Calculated properties

Task: estimate the DFT (r2SCAN) result for InPd₂Pt₃ (Fddd).
Answer: unit-cell volume (Z = 8) 758.6 Å³ and volume per atom 15.80 Å³

Task: estimate the r2SCAN+rVV10 result for Pt₂GeO₆ (C2/m).
Answer: cell volume V (Z = 2) 205.8 Å³

Task: estimate the DFT-PBEsol result for GaInFeMn (Pmmm).
Answer: unit cell volume 57.11 Å³ and number of formula units Z 1

Q: What does r2SCAN+U+rVV10 give for MnAlF5 (Cmcm)?
A: The cell volume (Z = 4) is 334.3 Å³.

Q: What does BEEF-vdW give for Ru₅Sc₆ (Immm)?
A: The cell volume is 397.1 Å³ and the number of atoms in the cell is 22.

Task: estimate the rev-vdW-DF2 result for BaClI (C2/m).
Answer: unit-cell volume 495.7 Å³ and number of formula units Z 4

Q: What does GFN1-xTB (tight binding) give for ordered InP₀.₂₅As₀.₇₅ (Pmm2)?
A: The conventional cell volume is 221.4 Å³ and the number of atoms in the cell is 8.

Task: estimate the r2SCAN+rVV10 result for SnCdAg₂Po₄ (I4̄2m).
Answer: cell volume V 582.7 Å³, number of formula units Z 2 and volume per atom 36.42 Å³